First-principles data

r2SCAN+rVV10 run on Sr3As2 (space group Pnma), at 300 kelvin finished: frequency at 50% cumulative lattice thermal conductivity for 100 nm grains = 53 1/cm, frequency at 90% cumulative lattice thermal conductivity for 100 nm grains = 122 1/cm
r²SCAN run on Ba3LaInO6 (space group R-3c), at 600 K finished: frequency at 50% cumulative lattice thermal conductivity for 100 nm grains = 58 1/cm, frequency at 90% cumulative lattice thermal conductivity for 100 nm grains = 218 1/cm